zircon (O4SiZr), La_Zr-N_O | PBE0 | transition level above valence band (+1/0): 1.88 eV | transition level above valence band (0/-1): 2.45 eV | transition level above valence band (-1/-2): 3.31 eV
AsNbNi(210) slab (space group #62), outermost layer As, subsurface Nb | r²SCAN | surface energy: 1.49 J/m²